Calculated properties

Within r2SCAN, orthorhombic ordered Ba0.25Sr0.75O2 (Imm2, No. 44) (remark: doubtful: the cell and its end members may not have kept one structure) is found to have a formation energy referenced to the Cmcm phases of SrO2 and BaO2 of 16.54 meV atom⁻¹.